First-principles data

formula; symmetry; theory; result
cubic HfAuPtZn; F-43m, no. 216; DFT (PBEsol); "unit-cell volume (16 atoms) 265.7 Å³; volume per atom 16.61 Å³"
orthorhombic La3Pt2Ag2Ge4; Immm, no. 71; DFT (r2SCAN); "unit-cell volume 486.4 Å³; number of atoms in the cell 22"
hexagonal BaMoS3; P63/mmc, no. 194; DFT (PBEsol); "unit-cell volume 219.7 Å³; number of atoms in the cell 10"
chalcopyrite CdGeP2; I-42d, no. 122; DFT (LDA); "unit-cell volume (16 atoms) 344.1 Å³; volume per atom 21.51 Å³"
monoclinic TlPbCo2GeO4(PO4); P21, no. 4; r2SCAN+U; unit-cell volume (Z = 2) 426.4 Å³
monoclinic AuCu3Sn4; C2/m, no. 12; DFT (PBE); unit-cell volume (Z = 2) 333.4 Å³
orthorhombic Na4Li7Cu3SnTe9; C2221, no. 20; HSEsol; "unit-cell volume 2329 Å³; number of atoms in the cell 96"
rhombohedral Ca4Se3; R-3m, no. 166; DFT (r2SCAN); unit-cell volume (hexagonal axes, Z = 3) 611.6 Å³
zinc-blende CdSe; F-43m, no. 216; Stillinger-Weber (force field); unit-cell volume (8 atoms) 221.4 Å³
hexagonal CoAl5; P-62m, no. 189; DFT (PBEsol); "unit-cell volume (6 atoms) 85.74 Å³; volume per atom 14.29 Å³"
Hf15PtC8N8; P1; DFT (PBEsol); unit-cell volume (32 atoms) 383.0 Å³
vacancy-ordered double perovskite Cs2TeBr6; Fm-3m; revPBE+D3; "unit-cell volume 1355 Å³; number of atoms in the cell 36"